DFT results

Calculations on WRe2S2Se4 in Cm with HSE06+D3(BJ) yield a conventional cell volume of 329.1 Å³ and a number of atoms in the cell of 18.

Calculations on Ba2YBiO6 in R-3 with PBE yield a volume of the conventional unit cell (hexagonal axes) of 487.8 Å³, a number of atoms in the cell of 30 and a volume per atom of 16.26 Å³.

With SOGGA, we obtain for IrGe in Pnma a unit cell volume of 121.9 Å³ and a number of formula units Z of 4.

Calculations on Sc5SiSe3S in Cm with PBEsol yield a unit-cell volume (20 atoms) of 383.5 Å³.

With r²SCAN+rVV10, we obtain for Ca3PN in Pm-3m a volume of the unit cell of 102.8 Å³, a number of atoms in the cell of 5 and a volume per atom of 20.57 Å³.

With r²SCAN+rVV10, we obtain for SrAg6Si2 in P4/mmm a cell volume V (Z = 1) of 167.9 Å³.

With BLYP, we obtain for Ba3Be3AsP2H3 in R3 a cell volume (hexagonal axes, Z = 3) of 679.8 Å³.

With PBEsol, we obtain for Fe2Co3Mn3 in R-3m a unit-cell volume (hexagonal axes) of 260.0 Å³ and a number of formula units Z of 3.